{"compound": "InCdTi10", "space_group": "C2/m, monoclinic", "system": "-3% uniaxial strain along [100]", "method": "DFT-r2SCAN", "lowest zone-centre optic mode frequency (negative when imaginary) [cm-1]": 79.82}
{"compound": "CoRh2Mo3", "space_group": "P-6m2, hexagonal", "method": "DFT-r2SCAN", "lowest zone-centre optic mode frequency (negative when imaginary) [cm-1]": 66.18}
{"compound": "Ni5Ti", "space_group": "C2/m, monoclinic", "method": "PET-OMat-S (machine-learned potential)", "lowest zone-centre optic mode frequency (negative when imaginary) [cm-1]": 163.0}
{"compound": "Ta2AgAl5", "space_group": "P4/mmm", "method": "DFT-PBEsol", "lowest zone-centre optic mode frequency (negative when imaginary) [cm-1]": 26.20}